Formula, Space group, System, Theory, Remark, Result
InMnS3Ti, #63, "neutral native In interstitial (In_i), supercell of 36 atoms", HSE06, "not the ground state; doubtful: the cells may be in different spin or electronic states, so their differences needn't come from the stated change", net magnetic moment of the simulation cell (spin only) 12.97 μ_B
F6LaNaSr, #143, "F-site O (OF) (next to 8 F, 1 La, 1 Na and 2 Sr), O doping level: 5.56%", PBEsol, -, net magnetic moment of the simulation cell (spin only) 1 μ_B; highest spin moment of any atom 0.868 μ_B
half-Heusler CoSnTa, #216, "Sn-site P (PSn), site fraction 1/8", r2SCAN, "doubtful: the moment doesn't fit the electron count, so bands are partly filled on this k-mesh", net magnetic moment of the simulation cell (spin only) 0.777 μ_B; highest spin moment of any atom 0.098 μ_B
F6Li2Sn, #136, "neutral F-site vacancy (VF) (site 1 of 2), supercell of 36 atoms", r2SCAN, -, net magnetic moment of the simulation cell (spin only) 1 μ_B; highest spin moment of any atom 0.381 μ_B